First-principles data

r²SCAN run on Cu11Ga (Cmmm, orthorhombic) finished: width of hyperbolic range = 0.00 eV, mean interband ε2 from 800 to 2500 nm = 17
r2SCAN+rVV10 run on La4ScTe5 (R-3m, rhombohedral) finished: plasma frequency = 4.30 eV, rms Fermi velocity = 5.74 ×10⁵ m/s, resistivity times mean free path = 16.6 ×10⁻¹⁶ Ω m², lowest plasma frequency = 4.19 eV, highest plasma frequency = 4.49 eV, resistivity times mean free path along best axis = 15.7 ×10⁻¹⁶ Ω m²
r2SCAN+U run on RbCuFe(PO4)2 (P21/c, monoclinic) finished: quadrupole coupling size (Cu) = 93.6 MHz, highest NQR line (Cu) = 50.0 MHz, field gradient Vzz (Fe) = 3.19 ×10²¹ V/m², field gradient's asymmetry (Fe) = 0.44
r2SCAN+rVV10 run on Ni(001) deposited on ZnAl2O4(001) finished: spacing = 2.12 Å
r2SCAN+rVV10 run on Ca4InSnP2 (Amm2, orthorhombic) finished: plasma frequency = 2.41 eV, rms Fermi velocity = 5.03 ×10⁵ m/s, resistivity times mean free path = 47.0 ×10⁻¹⁶ Ω m², lowest plasma frequency = 0.58 eV, highest plasma frequency = 3.60 eV, resistivity times mean free path along best axis = 26.3 ×10⁻¹⁶ Ω m²
r2SCAN+rVV10 with HSE06 band edges run on 2D heterostructure Sb2Te3/phosphorene (remark: this method failed a lab check: barrier for holes) finished: hole barrier from the lower sheet into the upper = -0.160 eV
r²SCAN run on Sr2Rh3Sn4 (Fmmm) finished: resistivity times mean free path along worst axis = 30.2 ×10⁻¹⁶ Ω m²
r2SCAN+U run on Co(SO4)F (P-1, triclinic) finished: electron mass (at 19° from c) = 5.1 m_e, electron mass (at 16° from [11−1]) = 7.8 m_e, electron mass (at 18° from [1−10]) = 15 m_e
r²SCAN run on Ag5BiSe4 (C2/m, monoclinic) finished: mean Bader basin volume (Ag) = 20.2 Å³, mean Bader basin volume (Bi) = 23.0 Å³, mean Bader basin volume (Se) = 26.6 Å³
r2SCAN+U run on Ba2CoSi2O7 (C2/c), (110) surface, ending in O over O and Si finished: outer atoms move out from slab middle (O) = -0.41 Å
r²SCAN run on Cu3TaSe3S (R3m, rhombohedral) finished: strongest Raman line = 259 cm-1, strongest Raman line percent of area = 41, strongest Raman line efficiency = 1600 ×10⁻⁹ per cm per sr, total Raman efficiency = 4000 ×10⁻⁹ per cm per sr, mean electronic permittivity = 6.40
r²SCAN run on SrNi2Zn2 (I4/mmm, tetragonal) finished: electrons per atom (filled shells, Ni 3d) = 9.1, band centre from the Fermi level (filled shells, Ni 3d) = -1.53 eV, electrons per atom (filled shells, Zn 3d) = 10, band centre from the Fermi level (filled shells, Zn 3d) = -7.27 eV
r2SCAN with HSE06 band edges run on SrY2F8 (C2/m), F vacancy, site 8j at 0.19 0.14 0.57 (remark: further charges may be stable) finished: zero phonon line (hole capture at charge 0) = 7.54 eV, relaxation energy (hole capture at charge 0) = 2.09 eV, mean phonon energy (hole capture at charge 0) = 37 meV, lower bound on the Huang Rhys factor (hole capture at charge 0) = 56.2, classical barrier to nonradiative capture (hole capture at charge 0) = 3.57 eV, emission peak if radiative (hole capture at charge 0) = 5.46 eV
r2SCAN+rVV10 run on F-43m GaP(100) on P21/c Bi2O3(10-1) finished: work of separation = 0.921 J/m², shortest distance across = 1.81 Å, interface dipole = 1.05 eV
r²SCAN run on CoRhAl2 (P4/mmm) finished: plasma frequency = 4.57 eV, rms Fermi velocity = 7.57 ×10⁵ m/s, resistivity times mean free path = 18.9 ×10⁻¹⁶ Ω m², lowest plasma frequency = 4.08 eV, highest plasma frequency = 4.80 eV, resistivity times mean free path along best axis = 17.0 ×10⁻¹⁶ Ω m²
LDA run on SnSi8C (R3m, rhombohedral), ε = -2.4% along [11-20], all other strain components zero finished: density of states within about 0.2 eV of the Fermi level = 0.117 states/eV per atom
r²SCAN run on SrCo4O8 (R-3m, rhombohedral) (remark: the magnetic order is undecided) finished: net magnetic moment = 0.15 μB per atom
HSE06 run on Cs2MnCr3F12 (R-3m) finished: calculated band gap = 0.00 eV
r2SCAN + spin-orbit coupling run on TlAsClF3 (P-1, triclinic) finished: valence spin splitting = 0.00 meV, valence spin splitting coefficient α = 0.00 eV Å, conduction spin splitting = 0.00 meV, conduction spin splitting coefficient α = 0.00 eV Å
r²SCAN run on Ni5Zn2Sb (I4/mmm, tetragonal) finished: mean Bader charge (Ni) = -0.15 e, mean Bader charge (Zn) = 0.23 e, mean Bader charge (Sb) = 0.31 e
optB86b-vdW run on ordered InAs0.4Sb0.6 (R3m, rhombohedral) (remark: doubtful: it includes the strain energy of another functional's geometry) finished: formation energy = -0.08 eV per atom
r²SCAN run on CaAl5 (P6/mmm, hexagonal) finished: elastic constant (C11) = 101 GPa, elastic constant (C12) = 42.8 GPa, elastic constant (C13) = 43.8 GPa, elastic constant (C33) = 148 GPa, elastic constant (C44) = 31.0 GPa
r²SCAN run on SrNbIr (P4/nmm, tetragonal) finished: states at Fermi level with spin-orbit coupling = 0.72 per eV per atom
r²SCAN run on Sr2Pt4ZnSn3 (P-4m2, tetragonal) finished: plasma frequency = 4.43 eV, rms Fermi velocity = 5.81 ×10⁵ m/s, resistivity times mean free path = 15.5 ×10⁻¹⁶ Ω m², lowest plasma frequency = 3.39 eV, highest plasma frequency = 4.87 eV, resistivity times mean free path along best axis = 12.7 ×10⁻¹⁶ Ω m²